## samarium dioxycarbonate (Sm2O2(CO3)) [Cmcm, no. 63]
r²SCAN results
electron density-of-states effective mass: 1.8 m0
electron effective density of states (Nc) at room temperature: 5.9e+19 cm⁻³
energy separation to the next conduction band: 0.00 eV
hole effective mass: 1.8 m0
hole DOS effective mass: 3.0 m0
valence-band effective DOS at room temperature: 1.3e+20 cm⁻³

## Ag4Te3 [Fd-3m]
r²SCAN+rVV10 results
R(450 nm): 25 %
R(550 nm): 10 %
R(633 nm): 27 %
R(650 nm): 59 %

## Ni9Al2Sb [P4/mmm]
r²SCAN results
stiffness coefficient c11: 299 GPa
stiffness coefficient c12: 145 GPa
stiffness coefficient c13: 152 GPa
stiffness coefficient c33: 280 GPa
stiffness coefficient c44: 128 GPa
stiffness coefficient c66: 128 GPa

## tetragonal CaO2 (001)/tetragonal WO3 (001) stack
r²SCAN+rVV10 results
work of separation: 0.35 J m-2
shortest nearest-neighbor distance across the interface: 2.51 angstrom
interface dipole barrier: -1.07 eV

## Rh2AuAl8 [C2/m, no. 12]
r²SCAN results
mean Bader atomic volume of rhodium: 33.3 Å^3
mean Bader atomic volume of gold: 30.0 Å^3

## magnesium arsenide (Mg3As2) [P42/nmc, no. 137]
r²SCAN results
r2SCAN E_g w/o SOC: 1.72 eV
measured: Mg3As2 (cubic, Ia-3): band gap = 2.6 eV

## corundum aluminum oxide, W interstitial migration, q = +2, unpaired electrons: 2
r²SCAN results
remark: 1 of the search's elastic bands or relaxations gave no result, which could hide a lower path
migration barrier along [0 0 1]: 3.85 eV
upper limit of the migration energy for three-dimensional diffusion: 4.00 eV

## KAl2Br7(001) surface [P21/c, no. 14], terminated by Br (out of KBr3), with AlBr, Br, KBr2 (out of KBr3) and Br beneath
r²SCAN+rVV10 results
surface energy σ: 0.16 J m-2

## PtTe8(013) surface [Fmmm, no. 69]
r²SCAN+rVV10 results
work function φ: 4.65 eV

## sodium thioarsenite (Na3AsS3) [P213, no. 198], S vacancy (V_S)
DD-RSH-CAM results
trap level E_t − E_v (2+/1+): 0.84 eV
trap depth E_c − E_t (2+/1+): 3.50 eV
trap level E_t − E_v (1+/0): 2.37 eV
trap depth E_c − E_t (1+/0): 1.98 eV

## potassium tetrabromopalladate (K2PdBr4) [P4/mmm, no. 123], conduction-band electrons
HSE06 with spin–orbit coupling results
Seebeck coefficient at 900 K and a carrier concentration of 1e+18 cm⁻³: -660 μV K⁻¹
Seebeck coefficient at 900 K and a carrier concentration of 1e+19 cm⁻³: -462 μV K⁻¹
Seebeck coefficient at 900 K and a carrier concentration of 1e+20 cm⁻³: -268 μV K⁻¹
Seebeck coefficient at 900 K and a carrier concentration of 1e+21 cm⁻³: -93 μV K⁻¹

## BiInTe3 [P21/m]
GGA-PBEsol results
theoretical smallest direct gap: 0.628 eV

## Ag5Au2Zn4 [C2/m, no. 12]
r²SCAN results
average volume per atom: 16.1 A^3/atom

## Mg3InGaO6 [R3m, no. 160]
r²SCAN+D3(BJ)-ATM results
remark: without LO-TO splitting
ω_max(Γ): 705 cm-1

## V2IrRh [Cmmm, no. 65], +1.8% [100]/[001] shear strain
HSE results
theoretical bandgap: 0.00 eV

## DyPSe3S [P-1, no. 2], S self-interstitial (S_i)
DD-RSH-CAM results
remark: 4f levels left out
trap level E_t − E_v (2+/1+): 0.32 eV
trap depth E_c − E_t (2+/1+): 2.23 eV
trap level E_t − E_v (1+/0): 0.40 eV
trap depth E_c − E_t (1+/0): 2.15 eV